Compound  Symmetry  Functional  Magnetic moment per formula unit [μB]
Ge$_6$SiAs$_4$  #8  r2SCAN+rVV10  0.00
MnPdGe  #189  r²SCAN  3.68
Ba2FeNbO6  Fm-3m  r2SCAN+U  0.00
V2W3O14  R-3m  r2SCAN+U+rVV10  0.00